[hybrid DFT (HSE06)] Be2GeSiN4 (space group I-4): calculated band gap = 4.72 eV
[hybrid DFT (HSE06)] aluminum oxide (space group R3m), +2.4% biaxial strain parallel to (101̄0), zero out-of-plane strain: calculated band gap = 5.64 eV [measured: unstrained Al2O3 (hR10, R-3c): band gap 8.7 eV (ceramic, >99% purity)]
[r2SCAN+U] CrRb₃F₇ (space group P4/mbm): calculated band gap = 1.04 eV
[hybrid DFT (HSE06)] GaYBa₂O₅ (space group P2₁/c): calculated band gap = 5.20 eV
[DFT (r2SCAN)] Pb3CdTe4 (space group R-3m), +1.2% biaxial strain in the (0001) plane: calculated band gap = 0.69 eV
[DFT (r2SCAN)] Sc₅GeBi₂ (space group Pnma): calculated band gap = 0.00 eV
[hybrid DFT (HSE06)] DyPmNa₂Te₄ (space group P2/m) (remark: 4f levels left out): calculated band gap = 1.72 eV
[DFT (r2SCAN)] PdFe₂B₂ (space group P4/mbm): calculated band gap = 0.00 eV
[G0W0 with spin-orbit coupling] spinel CdAl2S4 (space group Fd-3m): calculated band gap = 4.09 eV [measured: CdAl2S4 (tetragonal, I-4): band gap 4.2 eV (approximate)]
[DFT (r2SCAN)] AlAu₄La₂Si₃ (space group P4̄m2): calculated band gap = 0.00 eV
[hybrid DFT (HSE06)] Pt₂Se₃ (space group C2/m): calculated band gap = 0.00 eV
[r2SCAN+rVV10] CuGaGeP3 (space group I-42d): calculated band gap = 0.00 eV
[hybrid DFT (HSE06)] Hf₂As₂TeS (space group Imm2): calculated band gap = 0.00 eV
[WC] GaAl2P3 (space group P3m1), at 2 GPa: calculated band gap = 1.39 eV
[r2SCAN+U] WTaCoO₆ (space group P4₂nm): calculated band gap = 1.73 eV
[HLE16] SnLa₂CaO₆ (space group R3) (remark: doubtful): calculated band gap = 2.29 eV